First-principles data

GGA-PBEsol run on InZnTlCl₆ [P312, #149] finished: lowest optical phonon at the zone centre (negative if imaginary) = 37.86 cm⁻¹, mean electronic relative permittivity = 3.518, long-wavelength refractive index (mean over directions) = 1.875, birefringence (extraordinary less ordinary index) = -0.029
r2SCAN+rVV10 run on CaYSi2Te6 [P21], (20-1) surface finished: surface energy = 0.43 J/m2
r2SCAN+U run on MgFe2Mo2O8Cl2 [C2/m] finished: field gradient Vzz (Mo) = -2.48 ×10²¹ V/m², field gradient's asymmetry (Mo) = 0.26, quadrupole coupling size (Mo) = 1.32 MHz, highest NQR line (Mo) = 0.390 MHz, field gradient Vzz (Cl) = 8.59 ×10²¹ V/m², field gradient's asymmetry (Cl) = 0.66
r²SCAN run on V6Mo5Cr [Cmmm] finished: electrons per atom (filled shells, V 3d) = 3.9, band centre from the Fermi level (filled shells, V 3d) = -1.67 eV, electrons per atom (filled shells, Mo 4d) = 5.4, band centre from the Fermi level (filled shells, Mo 4d) = -2.21 eV, electrons per atom (filled shells, Cr 3d) = 5.1, band centre from the Fermi level (filled shells, Cr 3d) = -1.79 eV
r²SCAN run on Ca₂Sr₁₀Ba [Fmmm, #69] finished: energy of formation = 0.05 eV/atom
r2SCAN shifted to the HSE06 gap+SOC run on Bi₃Mg₃La [P6₃/m, #176] finished: refractive index at long wavelengths = 3.64, electronic permittivity = 13.2, refractive index at 589 nm = 3.24, birefringence at long wavelengths = 0.361, birefringence at 589 nm = 0.246, onset of direct absorption at 1 per μm = 0.69 eV
r2SCAN+SOC run on Al₂Sr₃Ge₂ [Immm, #71] (remark: The undoped crystal's own electrons and holes change the coefficient by 10 μV/K or more up to 10²¹ per cm³ at 300 K, up to 10²¹ at 600 K and up to 10²¹ at 900 K, and the second set's often at heavier doping and lower temperature too. Those values, of which some even have their sign reversed, hang on the overlap, and on giving electrons and holes the same relaxation time. r2SCAN can close a real gap. HSE06 gives these bands no gap) finished: undoped conductivity over relaxation time (300 K) = 110 ×10¹⁸ per Ω m s, undoped conductivity over relaxation time (600 K) = 110 ×10¹⁸ per Ω m s, undoped conductivity over relaxation time (900 K) = 110 ×10¹⁸ per Ω m s
r2SCAN+rVV10 run on Sc₂BiTl₃Se₆ [C2/m, #12] finished: field gradient Vzz (Bi) = -8.02 ×10²¹ V/m², field gradient's asymmetry (Bi) = 0.24, quadrupole coupling size (Bi) = 81.8 MHz, highest NQR line (Bi) = 13.6 MHz, field gradient Vzz (Sc) = 0.198 ×10²¹ V/m², field gradient's asymmetry (Sc) = 0.46
r2SCAN+D3(BJ) run on SnO [Pmn2₁, #31], -1.5% biaxial strain in (100), no Poisson relaxation finished: hole mass (harmonic mean over directions) = 0.744 m_e
r2SCAN+U run on CrBiCa₂O₆ [Cmc2₁, #36] finished: nearest neighbours (Cr–O) = 1.69 Å, nearest neighbours (Bi–O) = 2.20 Å, nearest neighbours (Ca–O) = 2.28 Å
r2SCAN+rVV10 shifted to the HSE06 gap run on NpOF3 [C2/m] finished: refractive index at 589 nm (along c) = 1.62, refractive index at 589 nm (along b) = 1.68, refractive index at 589 nm (perpendicular to the bc plane) = 1.98
r2SCAN shifted to the HSE06 gap run on inverse spinel In₂MgO₄ [Imma, #74] finished: onset of direct absorption at 1 per μm = 3.24 eV, computed onset above band gap = 0.27 eV, onset of direct absorption at 10 per μm = 3.93 eV, direct absorption at 589 nm = 0.00 per μm, efficiency of an ideal solar cell 0.5 μm thick by direct absorption = 2.4 %